- Ag2InGaO4 (space group #187): r2SCAN+D3(BJ) volume 13.2 Å³/atom